Computed values

Task: estimate the rVV10 result for Mo$_2$VPt$_2$Se$_{10}$ in P-3m1, trigonal (remark: another spin order may be lower).
Answer: total spin moment 1.15 μB/formula unit

Task: estimate the r2SCAN+rVV10 result for NiFeNbAs in P2$_1$, monoclinic.
Answer: total spin moment 0.00 μB/formula unit

Q: What does WC give for AlAgCo$_2$ in P-6m2, hexagonal (remark: another spin order may be lower)?
A: The total spin moment is 2.05 μB/formula unit.

Task: estimate the PBE+U result for clinopyroxene MnCaGe$_2$O$_6$.
Answer: total spin moment 0.00 μB/formula unit